Computed values

Q: What does PET-OMat-S (machine-learned potential) give for bcc Ag?
A: The unit-cell volume (2 atoms) is 35.81 Å³ and the volume per atom is 17.91 Å³.

Q: What does r2SCAN give for defect pyrochlore TlTaO3?
A: The unit cell volume (80 atoms) is 1212 Å³ and the volume per atom is 15.15 Å³.

Q: What does HSE06+D3 give for BaSnSeS2 (space group No. 62)?
A: The volume of the conventional unit cell (Z = 4) is 490.4 Å³.

Task: estimate the LDA result for fluorite-type AuIn2.
Answer: unit cell volume 268.7 Å³ and number of formula units Z 4